orthorhombic RbGeBr3 [#33], point defect Se_Br
functional: the study of a defect (r²SCAN+rVV10, against HSE06's band edges)
defect formation enthalpy at mid-gap EF under the growth conditions most favourable to the defect: 0.03 eV

trigonal LaAgTe2 [#156], point defect V_Te
functional: the study of a defect (r²SCAN+rVV10, against HSE06's band edges)
defect formation enthalpy at mid-gap EF under the growth conditions most favourable to the defect: 2.65 eV